First-principles data

| crystal | space group | system | functional | remark | result |
|---|---|---|---|---|---|
| C10H14CdN4O4 | P-1 | - | r2SCAN+rVV10 | - | electron effective mass 4.50 mₑ |
| MgGaO(BO3) | Pnma | at 600 K | DFT-r2SCAN | - | cubic anharmonic force as a percentage of the harmonic force at classical thermal displacements 18; percentage share of four-phonon interactions in the scattering of heat-conducting phonons 11; Wigner coherence term as a percentage of total κ_L 18 |
| Cu4CdZnSn2S8 | P-42m | S-site vacancy, 4n site at (0.26, 0.26, 0.14), growth conditions most favorable to the defect | r2SCAN with HSE06 band edges | further charges may be stable | formation energy (charge 0, Fermi level at VBM) 0.84 eV |
| MoRuP2 | P6_3/mmc | - | DFT-r2SCAN | - | C11 301 GPa; C12 183 GPa; C13 162 GPa; C33 467 GPa; C44 154 GPa |
| In0.933B0.067As | F-43m | random-alloy phase | r2SCAN+rVV10 | - | average In–As nearest-neighbor distance 2.63 Å; average B–As nearest-neighbor distance 2.17 Å |
| CaPt2Zn3 | P6/mmm | - | DFT-r2SCAN | - | imaginary part of the interband dielectric function at 3 eV 6.2; imaginary part of the interband dielectric function at 5 eV 6.3 |
| LiGdO2 | Pnma | - | DFT-r2SCAN | - | Gd 5d electron count per atom (filled states) 1.2; centre of gravity of the occupied Gd 5d states with respect to the top of the valence band -2.01 eV; Gd 4f electron count per atom (filled states) 7.1; centre of gravity of the occupied Gd 4f states with respect to the top of the valence band -1.84 eV; O 2p electron count per atom (filled states) 5.0; centre of gravity of the occupied O 2p states with respect to the top of the valence band -1.43 eV |
| quartz (silica) | P3_221 | K-S pair (K_i–S_O) | PBE0 | S_O–K_i(+1) is lower with its parts further apart | complex binding energy ((S_O–K_i)^+1 from S_O^0 + K_i^+1, > 0 is attractive) 0.02 eV |
| TaW4MoN6 | P3m1 | neutral W-site vacancy (site 1 of 4), 48-atom simulation cell | r2SCAN+SOC | - | DOS within ~0.4 eV of E_F 0.534 states/eV per atom |
| P-43m Cu3VS4(100) on Cmc21 Rb2Se3(010) | - | - | r2SCAN+rVV10 with HSE06 band edges | - | valence-band offset (film minus the substrate) -0.49 eV; conduction-band offset (film minus the substrate) -0.03 eV |
| ZrTiRu | I4mm | - | PET-OMat-S (machine-learned potential) | - | bulk modulus K 146 GPa |
| Li2SrCu2As2 | R-3m | - | DFT-r2SCAN | - | bare conduction-electron plasma energy E_p 1.67 eV; minimum Drude plasma frequency over polarization directions 1.34 eV; first (lowest) plasmon energy 0.56 eV; width of the transparency window above the plasmon 0.80 eV; α_s (opaque sample) 65 %; visible light transmittance of a 10 nm film 35 % |
| LaPrNd2O4Se3 | Amm2 | - | DFT-r2SCAN | 4f levels left out | distance to the convex hull 0.0 meV/atom; mass density 6.41 g/cm³ |
| Sc3Zr2Si3 | P63/mcm | - | DFT-r2SCAN | - | bare conduction-electron plasma energy E_p 2.85 eV; minimum Drude plasma frequency over polarization directions 2.49 eV; first (lowest) plasmon energy 16.20 eV; α_s (opaque sample) 50 %; visible light transmittance of a 10 nm film 25 %; energy width ΔE of the hyperbolic window 0.00 eV |
| Sr2Pd4In3Ga | P-4m2 | - | DFT-r2SCAN | - | mass density 7.42 g/cm³ |
| C14H6Cl2F4N6 | P2_1/c | - | r2SCAN+rVV10 | - | C 2p electron count per atom (filled states) 2.5; centre of gravity of the occupied C 2p states with respect to the top of the valence band -5.72 eV; H 1s electron count per atom (filled states) 0.6; centre of gravity of the occupied H 1s states with respect to the top of the valence band -7.17 eV; N 2p electron count per atom (filled states) 3.4; centre of gravity of the occupied N 2p states with respect to the top of the valence band -4.81 eV |